DFT results

Formula & Symmetry & Method & Result \\
\hline
Sc$_{5}$InN$_{6}$ & P2/m, No. 10 & PBE & unit cell volume 141.5 Å³; number of formula units Z 1; volume per atom 11.79 Å³ \\
γ-copper monoiodide & - & HSEsol & unit cell volume 215.1 Å³; number of atoms in the cell 8 \\
Ta$_{10}$VCr & C2/m, No. 12 & r²SCAN+rVV10 & unit cell volume 408.1 Å³; number of formula units Z 2; volume per atom 17.00 Å³ \\
RbLiPtF$_{6}$ & P312, No. 149 & PBEsol & unit cell volume 149.1 Å³; number of atoms in the cell 9; volume per atom 16.56 Å³ \\
PdCd$_{15}$Ge$_{8}$Si$_{8}$P$_{32}$ & P$\bar{4}$, No. 81 & r²SCANh & unit cell volume (Z = 1) 1378 Å³ \\
KZnPuBr6 & P-31c & r²SCAN+U & unit cell volume (Z = 2) 631.1 Å³ \\
CaMg$_{2}$Ga$_{2}$N$_{4}$ & P4$_{2}$/m, No. 84 & HSE06 & unit cell volume (Z = 2) 223.7 Å³; volume per atom 12.43 Å³ \\
Ba3MoO6 & C2/m & r2SCAN & unit cell volume 337.3 Å³; number of formula units Z 2; volume per atom 16.87 Å³ \\
orthorhombic palladium monosilicide & - & PET-OMAD-S (machine-learned potential) & unit cell volume (Z = 4) 116.2 Å³; volume per atom 14.53 Å³ \\
Na$_{2}$WO$_{4}$ (sodium wolframate) & Fd$\bar{3}$m, No. 227 & PBE & unit cell volume (Z = 8) 790.7 Å³ \\
Rb2HgO2 & P42/mcm & r²SCAN+rVV10 & unit cell volume (10 atoms) 286.6 Å³; volume per atom 28.66 Å³ \\
LiZrPtGa & F$\bar{4}$3m, No. 216 & PET-MAD-S 1.6 (machine-learned potential) & unit cell volume (16 atoms) 252.2 Å³ \\
SnHgSe$_{2}$ & P$\bar{6}$m2, No. 187 & rev-vdW-DF2 & unit cell volume (8 atoms) 288.4 Å³ \\
CsMgCl$_{3}$ (caesium magnesium chloride) & P6$_{3}$/mmc, No. 194 & CHGNet 0.3.0 (machine-learned potential) & unit cell volume 303.7 Å³; number of formula units Z 2 \\
Sr3Zn2Al & Pnma & r2SCAN & unit cell volume 785.0 Å³; number of atoms in the cell 24; volume per atom 32.71 Å³ \\
CoNiP & P4/nmm, No. 129 & WC & unit cell volume (Z = 2) 64.04 Å³ \\